DFT results

tetragonal Hf₈FeCoZn₂ (I4/mmm)
functional: r²SCAN
density of states within about 0.4 eV of the Fermi energy: 0.680 states/eV per atom
spin polarisation in the vicinity of the Fermi level: -11.74 %
polycrystalline shear modulus in the Voigt-Reuss-Hill approximation: 63.55 GPa
E_Hill: 162.8 GPa
elastic constant C11: 194.1 GPa
elastic constant C12: 90.38 GPa

Fe8Co3Pt2Ni3 (Amm2), -1.6% biaxial strain in the (100) plane
functional: r²SCAN
density of states within about 0.4 eV of the Fermi energy: 0.709 states/eV per atom
spin polarisation in the vicinity of the Fermi level: -62.62 %
max. atomic spin moment ms: 3.012 μ_B

cubic Pd₃Ag₂S (P4₁32), neutral Pd antisite on the S site, 24-atom cell
functional: BLYP
density of states within about 0.4 eV of the Fermi energy: 0.430 states/eV per atom

TaNb5As2P4 (Cm), neutral Nb vacancy (site 3 of 5), 36-atom cell
functional: r²SCAN
density of states within about 0.4 eV of the Fermi energy: 0.394 states/eV per atom

orthorhombic Nb₂RuPd₅ (Pbam)
functional: r²SCAN-L
density of states within about 0.4 eV of the Fermi energy: 0.671 states/eV per atom

Nb14VSn (P4/mmm)
functional: r²SCAN+SOC
density of states within about 0.4 eV of the Fermi energy: 1.107 states/eV per atom

monoclinic Zr₂CoGe₂ (C2/m), Zr-site Hf (15-fold site), 8.33% Hf
functional: r²SCAN
remark: doubtful: the cells may differ in a second way, such as a distortion that only some of them made, so their differences needn't come from the stated change
density of states within about 0.4 eV of the Fermi energy: 0.619 states/eV per atom

triclinic Ca₃Au₄Zn₇ (P1̄), neutral Au-site vacancy (5-fold site), 28-atom cell
functional: r²SCAN+SOC
density of states within about 0.4 eV of the Fermi energy: 0.393 states/eV per atom

hexagonal La₅Sn₃Br (P6₃/mcm), neutral Sn-site vacancy, 36-atom cell
functional: r²SCAN
density of states within about 0.4 eV of the Fermi energy: 0.830 states/eV per atom

orthorhombic ZnGa₈Al₂ (Cmmm), Al-site Sn, 1 in 6
functional: BEEF-vdW
density of states within about 0.4 eV of the Fermi energy: 0.378 states/eV per atom

orthorhombic CoPdZrSi₂ (F222), F222 order
functional: GAM
density of states within about 0.4 eV of the Fermi energy: 0.631 states/eV per atom

hexagonal U₂Ni₁₂P₇ (P6̄)
functional: LDA
density of states within about 0.4 eV of the Fermi energy: 1.066 states/eV per atom
spin polarisation in the vicinity of the Fermi level: 27.04 %
max. atomic spin moment ms: 1.407 μ_B

trigonal Ru₅Rh₃Pt₂ (P3m1), Rh-site Cu (site 3 of 3), 16.7% Cu
functional: GGA-PBEsol
density of states within about 0.4 eV of the Fermi energy: 1.113 states/eV per atom

bcc Fe (Im-3m), spins parallel
functional: PBEsol+SOC
density of states within about 0.4 eV of the Fermi energy: 0.935 states/eV per atom
max. atomic spin moment ms: 2.105 μ_B
maximum absolute m_orb over all atomic sites: 0.044 μ_B
measured: Fe (Im-3m): ordered moment 2.2 μB (for Fe, polarized neutron diffraction)

tetragonal Ba₂Al (I4/mmm)
functional: r²SCAN
density of states within about 0.4 eV of the Fermi energy: 0.833 states/eV per atom

triclinic La₆Ge₃I₅ (P1̄), I-site Cl (site 2 of 3), 1 in 10
functional: rev-vdW-DF2
density of states within about 0.4 eV of the Fermi energy: 0.254 states/eV per atom

orthorhombic Pt₅Zn₃ (Pbam)
functional: rev-vdW-DF2
density of states within about 0.4 eV of the Fermi energy: 0.542 states/eV per atom

cubic Ti₃NbAl₁₂ (Im3̄m)
functional: GGA-PBEsol
density of states within about 0.4 eV of the Fermi energy: 0.585 states/eV per atom

PtCoO2 (R-3m)
functional: mBEEF
density of states within about 0.4 eV of the Fermi energy: 0.187 states/eV per atom

Ruddlesden–Popper Sr₃V₂O₇ (I4/mmm)
functional: WC
density of states within about 0.4 eV of the Fermi energy: 0.330 states/eV per atom
spin polarisation in the vicinity of the Fermi level: 6.63 %
max. atomic spin moment ms: 0.144 μ_B

tetragonal Pd₃Ge (I4/mcm)
functional: LDA
density of states within about 0.4 eV of the Fermi energy: 0.329 states/eV per atom

tetragonal HfTi₄NbN₆ (P4mm), Hf-site Zr, 1 in 4
functional: r²SCAN
density of states within about 0.4 eV of the Fermi energy: 0.407 states/eV per atom

monoclinic Sc₆Zn₆SnSi₂ (C2/m)
functional: GGA-PBEsol
density of states within about 0.4 eV of the Fermi energy: 0.683 states/eV per atom

tetragonal W₂Mo₂Ge₃Si₅ (P4mm)
functional: HSE
density of states within about 0.4 eV of the Fermi energy: 0.079 states/eV per atom